- hexagonal Ca3PtSn3Bi2 (P-62m, No. 189): r2SCAN+rVV10 electrons per atom (filled shells, Bi 6s) 1.8, band centre from the Fermi level (filled shells, Bi 6s) -11.18 eV, electrons per atom (filled shells, Bi 6p) 4.1, band centre from the Fermi level (filled shells, Bi 6p) -2.68 eV
- monoclinic RbGeI2Br (Cm, No. 8): r2SCAN+rVV10 electrons per atom (filled shells, Rb 4p) 6.0, band centre from the valence band top (filled shells, Rb 4p) -11.80 eV, electrons per atom (filled shells, Ge 4s) 1.9, band centre from the valence band top (filled shells, Ge 4s) -7.48 eV, electrons per atom (filled shells, Ge 4p) 1.9, electrons per atom (filled shells, I 5p) 5.3
- rhombohedral Na3Tl3NiBr8 (R-3m, No. 166): r2SCAN+U+rVV10 electrons per atom (filled shells, Tl 6s) 1.9, band centre from the valence band top (filled shells, Tl 6s) -3.73 eV, electrons per atom (filled shells, Tl 6p) 0.8, electrons per atom (filled shells, Ni 3d) 8.3, band centre from the valence band top (filled shells, Ni 3d) -3.92 eV, electrons per atom (filled shells, Br 4p) 5.5
- orthorhombic TiFeP (Pnma, No. 62): r²SCAN electrons per atom (filled shells, Ti 3d) 3.1, band centre from the Fermi level (filled shells, Ti 3d) -2.51 eV, electrons per atom (filled shells, Fe 3d) 6.8, band centre from the Fermi level (filled shells, Fe 3d) -2.81 eV, electrons per atom (filled shells, P 3p) 3.9, band centre from the Fermi level (filled shells, P 3p) -5.26 eV